DFT results

| compound | space group | case | theory | molecular NH3 adsorption energy (DFT, r2SCAN) [eV] |
|---|---|---|---|---|
| ZrB | Cmcm | (010) surface | r2SCAN meta-GGA | -1.00 |